Simulation summary

NbMo2C2 (R-3m); PET-OMAD-S (machine-learned potential); volume of the conventional unit cell (hexagonal axes, Z = 3) 176.7 Å³
Sm3YRh4 (Im-3m, #229); r2SCAN meta-GGA; volume of the conventional unit cell (16 atoms) 334.5 Å³
silver titanate (C2/c, #15); HSEsol; volume of the conventional unit cell (Z = 8) 628.3 Å³
body-centered cubic gold; DFT (PBE) (remark: doubtful); volume of the conventional unit cell 36.00 Å³; number of atoms in the cell 2; volume per atom 18.00 Å³
K2SrCdSb2 (P-4m2, #115); r2SCAN meta-GGA; volume of the conventional unit cell (6 atoms) 222.1 Å³
Au2HgSnSeTe3 (Cm, #8); DFT (PBEsol); volume of the conventional unit cell (Z = 2) 497.7 Å³
Zr2NiP (P21/m); DFT (PBE); volume of the conventional unit cell (Z = 2) 134.5 Å³
RhSi (P21/c); SCAN; volume of the conventional unit cell 103.1 Å³; number of formula units Z 4
Ag2Au7Cu (Pm, #6); HISS; volume of the conventional unit cell (Z = 1) 170.1 Å³
sodium perrhenate (I4_1/a, #88); r²SCAN+rVV10; volume of the conventional unit cell (24 atoms) 319.4 Å³
Zn2CuAl3 (P-3m1, #164); MACE-MPA-0 (machine-learned potential); volume of the conventional unit cell (Z = 1) 92.62 Å³
Ni2FeS3 (R-3); r2SCAN meta-GGA; volume of the conventional unit cell (hexagonal axes, 36 atoms) 517.3 Å³